{"formula": "Ca3Ir2B", "sg": "C2/c", "xc": "PBEsol", "unit cell volume (24 atoms) [Å³]": 513.4}
{"formula": "AgAsTe2Y2", "sg": "I-4m2", "xc": "r²SCAN+SOC", "unit cell volume (12 atoms) [Å³]": 429.9}
{"formula": "AlNbO6Pb2", "sg": "Fm-3m", "xc": "SevenNet-l3i5 (machine-learned potential)", "unit cell volume (Z = 4) [Å³]": 500.7}
{"formula": "Be3Nb2", "sg": "Fdd2", "xc": "r²SCAN", "unit cell volume [Å³]": 488.4, "number of atoms in the cell": 40}
{"formula": "Ba5In5O12", "sg": "P-1", "xc": "r²SCAN", "conventional cell volume [Å³]": 373.8, "number of atoms in the cell": 22}
{"formula": "HgHfF6", "sg": "P-6", "xc": "r²SCAN", "volume of the unit cell [Å³]": 103.9, "number of atoms in the cell": 8}
{"formula": "Br4CuIn", "sg": "I-4", "xc": "PET-OMAD-S (machine-learned potential)", "unit cell volume (Z = 2) [Å³]": 370.6, "volume per atom [Å³]": 30.88}
{"formula": "GeBi2S4", "sg": "R-3m", "xc": "r²SCAN+rVV10", "cell volume (hexagonal axes, 21 atoms) [Å³]": 509.9}
{"formula": "TaNi5", "sg": "C2/m", "xc": "EAM (force field)", "volume of the unit cell [Å³]": 138.9, "number of formula units Z": 2}
{"formula": "Ba2FeNZn", "sg": "P4/mmm", "xc": "SevenNet-l3i5 (machine-learned potential)", "remark": "not the ground state", "unit cell volume (Z = 1) [Å³]": 126.3}
{"formula": "K2MgPu3O12", "sg": "P-1", "xc": "r²SCAN+U", "volume of the conventional unit cell [Å³]": 308.5, "number of formula units Z": 1, "volume per atom [Å³]": 17.14}
{"formula": "FeGe2Mn", "sg": "Cmmm", "xc": "r²SCAN", "unit-cell volume (24 atoms) [Å³]": 355.7}
{"formula": "graphite (C)", "sg": "P63/mmc", "xc": "rev-vdW-DF2", "unit-cell volume (4 atoms) [Å³]": 34.62, "volume per atom [Å³]": 8.655}
{"formula": "LiNb2O4", "sg": "Pnnm", "xc": "r²SCAN", "conventional cell volume [Å³]": 156.7, "number of formula units Z": 2}
{"formula": "BCsO2", "sg": "R-3c", "xc": "r²SCAN", "cell volume (hexagonal axes) [Å³]": 1360, "number of atoms in the cell": 72, "volume per atom [Å³]": 18.89}
{"formula": "Al6Cu5Ru", "sg": "Cmmm", "xc": "r²SCAN", "volume of the unit cell (24 atoms) [Å³]": 310.8}
{"formula": "Pb3SSeTe2Zn", "sg": "Pm", "xc": "PBEsol", "cell volume V (8 atoms) [Å³]": 236.4, "volume per atom [Å³]": 29.55}
{"formula": "AlCoHfRu", "sg": "F-43m", "xc": "MACE-MPA-0 (machine-learned potential)", "conventional cell volume [Å³]": 233.2, "number of atoms in the cell": 16}
{"formula": "Ca4CuI12NaRb2", "sg": "C2/m", "xc": "r²SCAN", "cell volume [Å³]": 3478, "number of formula units Z": 4}
{"formula": "C8H10ClNO3", "sg": "P-1", "xc": "r²SCAN+rVV10", "unit cell volume [Å³]": 433.8, "number of atoms in the cell": 46, "volume per atom [Å³]": 9.430}
{"formula": "ReO3-type AlF3", "xc": "r²SCAN", "unit cell volume [Å³]": 46.36, "number of atoms in the cell": 4, "volume per atom [Å³]": 11.59}
{"formula": "witherite (BaCO3)", "sg": "Pnma", "xc": "PBE", "cell volume [Å³]": 314.8, "number of formula units Z": 4, "volume per atom [Å³]": 15.74}
{"formula": "Au3Ba2Bi4Ca", "sg": "P-4m2", "xc": "r²SCAN+rVV10", "unit-cell volume (Z = 1) [Å³]": 301.4}
{"formula": "MgNiO10Zn8", "sg": "Cm", "xc": "PBE+U", "volume of the conventional unit cell (Z = 2) [Å³]": 494.0}